First-principles data

Task: estimate the GGA-PBE result for B2 ZrRu in Pm-3m, #221.
Answer: unit cell volume (2 atoms) 34.97 Å³

Q: What does MACE-MPA-0+D3(BJ) (machine-learned potential) give for cadmium mercury selenide (CdHgSe2) in Pmn21, #31?
A: The unit cell volume is 234.4 Å³ and the number of formula units Z is 2.